| formula | symmetry | method | minimum first-shell coordination distance d_min of Al [Å] | maximum first-shell bond length around aluminum [Å] |
|---|---|---|---|---|
| InAl3P2Sb2 | Cm | HSE06 hybrid DFT | 2.373 | 2.685 |